With DFT (r2SCAN), we obtain for Hg3MnS2Te2 (R-3m) (remark: another spin order may be lower) a total spin moment of 4.84 μB per formula unit.
Calculations on SnAg2CaS4 (I-42m) with r2SCAN+rVV10 yield a total spin moment of 0.00 μB per formula unit.
With DFT (r2SCAN), we obtain for ZnNa2SiSe4 (I-42m) a total spin moment of 0.00 μB per formula unit.
Calculations on Pr4AsS3 (Pm-3m) with DFT (r2SCAN) (remark: 4f moments left out) yield a total spin moment of 0.00 μB per formula unit.
Calculations on Hg2H3F3O2 (P21) with r2SCAN+rVV10 yield a total spin moment of 0.00 μB per formula unit.
With DFT (r2SCAN), we obtain for InNb3O9 (P21/m) a total spin moment of 0.00 μB per formula unit.
Calculations on Al2Ag2Co (R3m) with DFT (r2SCAN) (remark: another spin order may be lower) yield a total spin moment of 1.61 μB per formula unit.
Calculations on YKSiS4 (P21) with hybrid DFT (HSE06) yield a total spin moment of 0.00 μB per formula unit.
With DFT (r2SCAN), we obtain for Au3Si (Pnma) a total spin moment of 0.00 μB per formula unit.
Calculations on ZrMgN2 (R-3m) with hybrid DFT (HSE06) yield a total spin moment of 0.00 μB per formula unit.
With r2SCAN+rVV10, we obtain for Cs2Mg2S3O12 (P213) a total spin moment of 0.00 μB per formula unit.
Calculations on CsAg2CrCl8 (P-1) with r2SCAN+U+rVV10 yield a total spin moment of 0.00 μB per formula unit.
Calculations on Bi2Ge2S5 (P-3m1) with vdW-DF-cx yield a total spin moment of 0.00 μB per formula unit.
Calculations on NiFeB (Fmmm) with DFT (PBE) yield a total spin moment of 1.68 μB per formula unit.
With DFT (r2SCAN), we obtain for 6H-perovskite Ru2InBa3O9 a total spin moment of 0.00 μB per formula unit.
Calculations on NiYGeSi (Cmcm) with DFT (r2SCAN) yield a total spin moment of 0.00 μB per formula unit.
Calculations on FeNa2IO6 (P21/c) with DFT (r2SCAN) yield a total spin moment of 0.00 μB per formula unit.
Calculations on GaO (Imm2) with DFT (r2SCAN) yield a total spin moment of 0.00 μB per formula unit.
Calculations on ScLiSe2 (Cmme) with r2SCAN+rVV10 yield a total spin moment of 0.00 μB per formula unit.
Calculations on NiBaO2 (Cmcm) with DFT (r2SCAN) yield a total spin moment of 0.00 μB per formula unit.
With DFT (r2SCAN), we obtain for FeRu2Hf3 (P4/mmm) a total spin moment of 0.30 μB per formula unit.
With DFT (PBEsol), we obtain for Al3GaEu (I-4m2) (remark: another spin order may be lower) a total spin moment of 6.90 μB per formula unit.
With DFT (r2SCAN), we obtain for NiNaCl3 (R-3) (remark: another spin order may be lower) a total spin moment of 2.0 μB per formula unit.
With DFT (PBE), we obtain for La4BC4N (Pm) a total spin moment of 0.00 μB per formula unit.
Calculations on BeNaSb (P-6m2) with DFT (r2SCAN) yield a total spin moment of 0.00 μB per formula unit.